Calculated properties

When Na₁₀K₁₁Cl₂₁ in Imm2, no. 44 is calculated with r2SCAN+rVV10, the cell volume V is 2213 Å³ and the number of formula units Z is 2.
We ran PBEsol+D3(BJ)+SOC on MgBaPH in P6₃mc, no. 186 and found that its cell volume V (Z = 2) is 172.2 Å³ and its volume per atom is 21.53 Å³.
We ran HSE06 on NiCN₂ (nickel carbodiimide) in R-3m, no. 166 and found that its cell volume V (hexagonal axes, 12 atoms) is 120.7 Å³.
When Co₂N (dicobalt nitride) in Pnnm, no. 58 is calculated with HISS (remark: doubtful: it relaxed to a cell whose proportions differ from the given one's by over 8%), the cell volume V (Z = 2) is 52.42 Å³ and the volume per atom is 8.736 Å³.